Calculated properties

crystal	space group	theory	calculated density [g/cm3]	E_compound − E_competing phases [meV atom⁻¹]	energy of cohesion [eV/atom]	D(E_F) [per eV per atom]
MoWC	P2₁/c, no. 14	r²SCAN	13.00	44	7.15	0.50